First-principles data

According to GFN1-xTB (tight binding), ordered AlP0.75Sb0.25 (R3m, No. 160) has a conventional cell volume (hexagonal axes) of 532.3 Å³ and a number of atoms in the cell of 24.
According to PBEsol, VMnCoNi (Pmmm) (remark: doubtful) has a volume of the unit cell (Z = 1) of 43.33 Å³.